{"compound": "tetragonal UDyBa2O6", "space_group": "I4/m, tetragonal", "method": "HSE06", "remark": "4f moments left out", "highest U on-site moment magnitude within atom-centered spheres [μ_B]": 0.88}